OsTlF<sub>6</sub> in R-3m, No. 166; r2SCAN; electron density of states mass: 18 m_e; effective density of conduction states at 300 K: 1.9e+21 per cm³; distance to the next conduction band of its spin: 0.00 eV; hole mass: 13 m_e; hole density of states mass: 19 m_e; effective density of valence states at 300 K: 2e+21 per cm³
BiSiTe<sub>3</sub> in R-3, No. 148; r2SCAN+rVV10; electron density of states mass: 0.19 m_e; effective density of conduction states at 300 K: 2e+18 per cm³; distance to the next conduction band: 0.52 eV; hole mass: 0.61 m_e; hole density of states mass: 0.87 m_e; effective density of valence states at 300 K: 2e+19 per cm³
RbLaS2 in R-3m; r2SCAN+rVV10; electron density of states mass: 1.6 m_e; effective density of conduction states at 300 K: 5e+19 per cm³; distance to the next conduction band: 1.17 eV; hole mass: 1.7 m_e; hole density of states mass: 3.3 m_e; effective density of valence states at 300 K: 1.5e+20 per cm³
CoLaTeO<sub>6</sub> in P312, No. 149; r2SCAN+U; electron density of states mass: 8.5 m_e; effective density of conduction states at 300 K: 6.2e+20 per cm³; distance to the next conduction band: 0.17 eV; hole mass: 4.6 m_e; hole density of states mass: 6.4 m_e; effective density of valence states at 300 K: 4.1e+20 per cm³
Sr<sub>8</sub>N<sub>4</sub>S in F-43m, No. 216; r2SCAN+rVV10; electron density of states mass: 6.5 m_e; effective density of conduction states at 300 K: 4.1e+20 per cm³; distance to the next conduction band: 0.31 eV; hole mass: 1.5 m_e; hole density of states mass: 5.0 m_e; effective density of valence states at 300 K: 2.8e+20 per cm³
AmBeRbF<sub>6</sub> in P2<sub>1</sub>/m, No. 11; r2SCAN; electron density of states mass: 34 m_e; effective density of conduction states at 300 K: 5e+21 per cm³; distance to the next conduction band of its spin: 2.63 eV; hole density of states mass: 49 m_e; effective density of valence states at 300 K: 8.7e+21 per cm³; distance to the next valence band of its spin: 0.02 eV
Ti<sub>3</sub>SrBa<sub>2</sub>O<sub>9</sub> in Cmm2, No. 35; r2SCAN; electron density of states mass: 1.3 m_e; effective density of conduction states at 300 K: 3.5e+19 per cm³; distance to the next conduction band: 0.28 eV; hole mass: 1.5 m_e; hole density of states mass: 3.0 m_e; effective density of valence states at 300 K: 1.3e+20 per cm³
RuFeSr<sub>4</sub>O<sub>8</sub> in Cmmm, No. 65; r2SCAN+U; electron density of states mass: 6.9 m_e; effective density of conduction states at 300 K: 4.6e+20 per cm³; distance to the next conduction band of its spin: 0.14 eV; hole mass: 3.3 m_e; hole density of states mass: 2.7 m_e; effective density of valence states at 300 K: 1.1e+20 per cm³
Pt<sub>3</sub>Fr<sub>2</sub>Te<sub>4</sub> in Fmmm, No. 69; r2SCAN+rVV10; electron density of states mass: 1.4 m_e; effective density of conduction states at 300 K: 4.2e+19 per cm³; distance to the next conduction band: 0.46 eV; hole mass: 0.93 m_e; hole density of states mass: 2.0 m_e; effective density of valence states at 300 K: 7.3e+19 per cm³
C<sub>10</sub>H<sub>16</sub>BrN<sub>2</sub>S<sub>4</sub>Sb in P-1, No. 2; r2SCAN+rVV10; electron density of states mass: 2.3 m_e; effective density of conduction states at 300 K: 8.7e+19 per cm³; distance to the next conduction band: 0.24 eV; hole mass: 18 m_e; hole density of states mass: 12 m_e; effective density of valence states at 300 K: 1.1e+21 per cm³
SrCrCmZrO<sub>6</sub> in R3m, No. 160; r2SCAN+U; electron density of states mass: 33 m_e; effective density of conduction states at 300 K: 4.8e+21 per cm³; distance to the next conduction band of its spin: 0.11 eV; hole mass: 5.1 m_e; hole density of states mass: 9.0 m_e; effective density of valence states at 300 K: 6.8e+20 per cm³
MnMg<sub>30</sub>BaO<sub>32</sub> in P4/mmm, No. 123; r2SCAN+U; electron density of states mass: 0.24 m_e; effective density of conduction states at 300 K: 2.9e+18 per cm³; distance to the next conduction band of its spin: 1.23 eV; distance to the conduction bottom of the other spin: 0.06 eV; hole mass: 34 m_e; hole density of states mass: 10 m_e
CaTlNaF<sub>6</sub> in P4<sub>2</sub>nm, No. 102; r2SCAN; electron density of states mass: 0.86 m_e; effective density of conduction states at 300 K: 2e+19 per cm³; distance to the next conduction band: 0.48 eV; hole mass: 5.7 m_e; hole density of states mass: 17 m_e; effective density of valence states at 300 K: 1.8e+21 per cm³
Au<sub>3</sub>CuF<sub>9</sub> in C222<sub>1</sub>, No. 20; r2SCAN; electron density of states mass: 1.9 m_e; effective density of conduction states at 300 K: 6.8e+19 per cm³; distance to the next conduction band of its spin: 0.00 eV; distance to the conduction bottom of the other spin: 0.26 eV; hole mass: 5.5 m_e; hole density of states mass: 4.2 m_e
TiBaLi<sub>2</sub>Se<sub>4</sub> in I-42m, No. 121; r2SCAN+rVV10; electron density of states mass: 4.8 m_e; effective density of conduction states at 300 K: 2.7e+20 per cm³; distance to the next conduction band: 0.00 eV; hole mass: 0.80 m_e; hole density of states mass: 0.75 m_e; effective density of valence states at 300 K: 1.6e+19 per cm³
Bi<sub>2</sub>YO<sub>4</sub>Br in P4/mmm, No. 123; r2SCAN; electron density of states mass: 0.28 m_e; effective density of conduction states at 300 K: 3.8e+18 per cm³; distance to the next conduction band: 2.04 eV; hole mass: 0.98 m_e; hole density of states mass: 1.9 m_e; effective density of valence states at 300 K: 6.4e+19 per cm³
C<sub>14</sub>H<sub>18</sub>N<sub>2</sub>O<sub>4</sub>S in P-1, No. 2; r2SCAN+rVV10; electron density of states mass: 4.0 m_e; effective density of conduction states at 300 K: 2e+20 per cm³; distance to the next conduction band: 0.01 eV; hole mass: 14 m_e; hole density of states mass: 6.7 m_e; effective density of valence states at 300 K: 4.4e+20 per cm³
VO<sub>2</sub>F in P1, No. 1; r2SCAN; electron density of states mass: 9.8 m_e; effective density of conduction states at 300 K: 7.7e+20 per cm³; distance to the next conduction band: 0.05 eV; hole mass: 5.5 m_e; hole density of states mass: 9.1 m_e; effective density of valence states at 300 K: 6.9e+20 per cm³
RbLiRuCl6 in P312; r2SCAN+rVV10; electron density of states mass: 11 m_e; effective density of conduction states at 300 K: 8.8e+20 per cm³; distance to the next conduction band of its spin: 0.03 eV; distance to the conduction bottom of the other spin: 1.47 eV; hole mass: 7.0 m_e; hole density of states mass: 4.9 m_e
Be<sub>2</sub>MgN<sub>2</sub> in P-3m1, No. 164; r2SCAN; electron density of states mass: 2.2 m_e; effective density of conduction states at 300 K: 8.1e+19 per cm³; distance to the next conduction band: 2.07 eV; hole mass: 1.3 m_e; hole density of states mass: 2.3 m_e; effective density of valence states at 300 K: 8.8e+19 per cm³
BaB<sub>4</sub>O<sub>6</sub>F<sub>2</sub> in Cc, No. 9; r2SCAN; electron density of states mass: 0.72 m_e; effective density of conduction states at 300 K: 1.5e+19 per cm³; distance to the next conduction band: 1.17 eV; hole mass: 23 m_e; hole density of states mass: 17 m_e; effective density of valence states at 300 K: 1.8e+21 per cm³
PdFrH in Cmcm, No. 63; r2SCAN+rVV10; electron density of states mass: 1.2 m_e; effective density of conduction states at 300 K: 3.1e+19 per cm³; distance to the next conduction band: 1.59 eV; hole mass: 1.8 m_e; hole density of states mass: 13 m_e; effective density of valence states at 300 K: 1.2e+21 per cm³
MoAgF<sub>6</sub> in P-1, No. 2; r2SCAN+U; electron density of states mass: 5.3 m_e; effective density of conduction states at 300 K: 3e+20 per cm³; distance to the next conduction band of its spin: 0.03 eV; distance to the conduction bottom of the other spin: 0.59 eV; hole mass: 3.0 m_e; hole density of states mass: 2.4 m_e
FeCrF5 in P-1; r2SCAN+U; electron density of states mass: 1.5 m_e; effective density of conduction states at 300 K: 4.5e+19 per cm³; distance to the next conduction band of its spin: 0.21 eV; distance to the conduction bottom of the other spin: 0.06 eV; hole mass: 17 m_e; hole density of states mass: 17 m_e